Q: What does DFT-r2SCAN give for In3AlP4 (space group P-43m, #215)?
A: The powder d is 38.9 pm/V, the largest d with pump and harmonic polarised alike is 53.2 pm/V, the refractive index is 2.987 and the Miller ratio is 0.078 pm/V.

Task: estimate the DFT-r2SCAN result for CrMn2 (space group P-3m1, #164).
Answer: colour CIELAB (L*) 61, colour CIELAB (a*) 2, colour CIELAB (b*) -12 and colour CIELAB (C*) 12

Task: estimate the DFT-HSE06 result for CsNa2SbCl6 (space group R3, #146).
Answer: calculated least direct gap 4.57 eV, calculated band gap with spin-orbit coupling 4.24 eV and calculated least direct gap with spin-orbit coupling 4.29 eV

Q: What does SOGGA give for Hf3Ru2Co (space group P4/mmm, #123)?
A: The formation energy is -0.6 eV per atom.

Q: What does r2SCAN+SOC give for V2In2N (space group R-3m)?
A: The volume is 16 Å³ per atom.

Task: estimate the DFT-HSE06 result for aluminum chloride (space group I4132, #214).
Answer: calculated band gap 6.5 eV

Task: estimate the r2SCAN+U result for Cr2AsO6 (space group P42/mnm, #136).
Answer: states at the Fermi level 0.22 per eV per atom

Q: What does DFT-HSE06 give for Y2UC3 (space group C2/m, #12)?
A: The formation energy is -0.5 eV per atom.

Task: estimate the DFT-r2SCAN result for Sr3MgSn3 (space group C2/m).
Answer: electrons per atom (filled shells, Sn 5s) 1.6, band centre from the Fermi level (filled shells, Sn 5s) -7.50 eV, electrons per atom (filled shells, Sn 5p) 3.8 and band centre from the Fermi level (filled shells, Sn 5p) -2.14 eV

Task: estimate the HSEsol result for a (110)-oriented radium fluoride surface (space group Fm-3m, #225) (4.5 Å film).
Answer: calculated band gap 7.1 eV

Task: estimate the r2SCAN+rVV10 result for antimony trioxide (space group C2/m, #12).
Answer: calculated band gap 3.2 eV
Experimentally, Sb2O3 (senarmontite, Fd-3m) has a band gap of 4.2 eV.

Q: What does DFT-r2SCAN give for HfZrAl2 (space group Amm2, #38)?
A: The plasma frequency is 4.64 eV, the rms Fermi velocity is 5.40 ×10⁵ m/s, the resistivity times mean free path is 12.9 ×10⁻¹⁶ Ω m², the lowest plasma frequency is 3.45 eV, the highest plasma frequency is 6.27 eV and the resistivity times mean free path along best axis is 7.21 ×10⁻¹⁶ Ω m².

Q: What does DFT-PBEsol give for Co2Al2SnSi (space group Imma)?
A: The lowest optical phonon at the zone centre (negative if imaginary) is 101.9 cm⁻¹.

Q: What does DFT-r2SCAN give for La2CuTiSe5 (space group Cmc21, #36)?
A: The quadrupole coupling size (Ti) is 16.7 MHz and the highest NQR line (Ti) is 3.56 MHz.

Q: What does DFT-r2SCAN give for Cs3AgCa2F9 (space group C2/m, #12)?
A: The electron density of states mass is 13 m_e, the effective density of conduction states at 300 K is 1.2e+21 per cm³, the distance to the next conduction band of its spin is 4.82 eV, the distance to the conduction bottom of the other spin is 4.77 eV, the hole mass is 44 m_e and the hole density of states mass is 14 m_e.

Task: estimate the r2SCAN+rVV10 result for Tl3Bi2CrSe6 (space group C2/m, #12).
Answer: electron mass (at 6° from [10−1]) 0.29 m_e, electron mass (at 12° from [101]) 0.50 m_e and electron mass (along b) 0.57 m_e